{"formula": "Ga2AsTe", "sg": "P-3m1", "case": "carriers: electrons, level: amset-hse06, length: 16, thickness: 5, oxide: 1, gates: 2, supply: 0.7, off: -8, permittivity: 10.5", "xc": "a transistor's simulation (drift-diffusion, with an input set by hand)", "remark": "with a chosen input; with a gap too narrow to bar tunnelling", "on-current of the n-type transistor [μA/μm]": 1148, "subthreshold swing of the n-type transistor [mV per decade]": 68, "drain-induced barrier lowering of the n-type transistor [mV/V]": 41}